DFT results

| Formula | Functional | Remark | Static k value |
|---|---|---|---|
| amorphous 81.9SnO$_2$–14.5SiO$_2$–3.6Ga$_2$O$_3$ (mol%) | r²SCAN | a learned potential made the glass | 13.552 |